Calculated properties

Crystal; Space group; Method; Result
MgAgAu14; P4/mmm; DFT-r2SCAN; "volume of the conventional unit cell 279.2 Å³; number of atoms in the cell 16"
ordered InTe0.5S0.5; Cm; PET-MAD-S 1.6+D3(BJ) (machine-learned potential); "cell volume V 244.6 Å³; number of atoms in the cell 8"
Au2InAl2Sn; P4/nmm; DFT-r2SCAN; volume of the conventional unit cell (12 atoms) 252.1 Å³
β-zirconium; -; DFT-PBEsol; "unit cell volume 43.59 Å³; number of atoms in the cell 2"